According to r2SCAN+rVV10, K2MnBr6 (space group P4/mnc, tetragonal) has a net magnetic moment of 0.00 μB/formula unit.

According to DFT (r2SCAN), AgCuCdInS4 (space group I-4) has a magnetic moment of 0.00 μB per formula unit.

At the DFT (r2SCAN) level, BaGa3SbO5 (space group P-1, triclinic) shows a total magnetic moment of 0.00 μB per formula unit.

At the AM05 level, BaCoO2 (space group Cmme, orthorhombic) shows a net moment per formula unit of 0.00 μB.

According to r2SCAN+U+rVV10, V3MoO6 (space group R3, rhombohedral) has a net moment per formula unit of 0.00 μB.

At the r2SCAN+rVV10 level, Cu3SF (space group I-4) shows a magnetic moment of 0.00 μB per formula unit.

At the DFT (r2SCAN) level, Fe3Pt4Ag (space group P4/mmm, tetragonal) shows a net moment per formula unit of 11.50 μB.

At the DFT (PBE) level, Bi2RuFeO6 (space group R3, rhombohedral) (remark: another spin order may be lower) shows a magnetic moment per formula unit of 3.89 μB.

At the r2SCAN+rVV10 level, NaGaTe2 (space group I-42d, tetragonal) shows a total spin moment of 0.00 μB per formula unit.

At the DFT (PBE) level, Sr2SiO4 (space group C2/m, monoclinic) shows a magnetic moment of 0.00 μB per formula unit.

At the r2SCANh level, YAl3C3 (space group R3m) shows a total spin moment per formula unit of 0.00 μB.

According to DFT (r2SCAN), V2Co2Au (space group P4/mbm, tetragonal) has a total magnetization of 0.00 μB per formula unit.